| Formula | Symmetry | System | Theory | Remark | Result | expt. |
|---|---|---|---|---|---|---|
| CsVF3 | Pm-3m | - | r2SCAN+U | - | formation energy -3.0 eV per atom | - |
| 3C-CSi | F-43m | - | rSCAN | - | electron effective mass 0.29 electron masses | electron mass = 0.31 m_e (zincblende) |
| IrSiTh | P63/mmc | - | r2SCAN meta-GGA | - | formation energy -1.1 eV per atom | - |
| B2 CuPd | - | - | DFT (PBE) | doubtful | density of states within about 0.2 eV of the Fermi level 0.618 states/eV per atom | - |
| Ag2GaInTe4 | I-4 | - | r2SCAN+rVV10 | - | volume 32 Å³ per atom | - |
| zircon-type O4TbV | - | - | r2SCAN meta-GGA | - | formation energy -3.3 eV per atom | - |
| Cs4Te | Pm-3m | - | DFT (PBE) | - | magnetic moment 0.0 μB per atom | - |
| B8CrMo | P2/m | - | DFT (PBE) | - | density 4.87 g/cm³; energy above competing phases 65 meV/atom; cohesive energy 6.27 eV/atom; states at Fermi level 0.10 per eV per atom | - |
| C3Si | P-4m2 | (001)-plane biaxial strain: -2% | DFT (PBEsol) | - | energy relative to the unstrained cell 13.38 meV/atom; mean in-plane stress, positive in tension -13.48 GPa | - |
| CsRbSe2 | P-62m | - | r2SCAN+rVV10 | - | volume 41 Å³ per atom | - |
| Cu2Se8Sn3Tl2 | C2/m | temperature: 300 | Boltzmann equation in PET-MAD, on a structure that the potential relaxed and DFT didn't | - | mean lattice thermal conductivity at 300 K by the Boltzmann equation in a learned potential 0.60 W/(m K); lattice thermal conductivity in its best direction at 300 K by the Boltzmann equation in a learned potential 0.88 W/(m K); ratio of the best direction's lattice thermal conductivity to the worst's at 300 K by the Boltzmann equation in a learned potential 4.11; mean lattice thermal conductivity with one isotope of each element at 300 K by the Boltzmann equation in a learned potential 0.60 W/(m K); mean width of the phonons, as a share of their frequency, at 300 K by the Boltzmann equation in a learned potential 4.5 %; share of the heat-carrying phonons' scattering that is by four-phonon collisions at 300 K by the Boltzmann equation in a learned potential 14 % | - |
| CuNpOP | P4/nmm | - | r2SCAN meta-GGA | - | shear modulus 68.9 GPa | - |